First-principles data

With r²SCAN, we obtain for Sr3SiO5 in I4/mcm a formation energy of -3.21 eV per atom.
Calculations on AlZr2Ge in P21/m with r²SCAN yield a formation energy of -0.76 eV per atom.
With r²SCAN, we obtain for Hf2CuZn16 in R3m a formation energy of -0.13 eV per atom.
With r²SCAN+D4, we obtain for GaCu2AgTe4 in I-42m (remark: doubtful: it includes the strain energy of another functional's geometry) a formation energy of -0.17 eV per atom.
Calculations on NiHf2AsP in P63/mmc with r²SCAN yield a formation energy of -1.10 eV per atom.
With GGA-PBEsol, we obtain for PdPtZr2Si2 in Pmn21 a formation energy of -1.17 eV per atom.
With r²SCAN+U, we obtain for AlNb7V7AsO32 in P1 a formation energy of -2.72 eV per atom.
With r²SCAN, we obtain for Cu2ScO4 in I41/a a formation energy of -1.82 eV per atom.
Calculations on Ni2PtPdFe3 in P-1 with MACE-MPA-0 (machine-learned potential) yield a formation energy of -0.07 eV per atom.
With optB86b-vdW, we obtain for Co2Rh7 in P-31m (remark: not the ground state; doubtful: it includes the strain energy of another functional's geometry) a formation energy of 0.06 eV per atom.
In experiments on RuS2 (Pa-3), the formation enthalpy is -48.1 kcal/mol (298 K). With B3LYP, we obtain for pyrite-type RuS2 a formation energy of -0.69 eV per atom.
Calculations on NbSrNO2 in P4mm with GGA-PBEsol yield a formation energy of -2.37 eV per atom.
With PET-OMat-S (machine-learned potential), we obtain for Zn3Pt2Ce in P6/mmm a formation energy of -0.67 eV per atom.
Calculations on a disordered solid solution of ZnxRu1−xSe (x = 0.933) in F-43m with r²SCAN yield a formation energy of -0.74 eV per atom.
Calculations on CdCu2Rb3Cl9 in P-3m1 with r²SCAN+rVV10 yield a formation energy of -1.54 eV per atom.
Calculations on Hg3MgSeTe3 in R3m with GGA-PBEsol yield a formation energy of -0.32 eV per atom.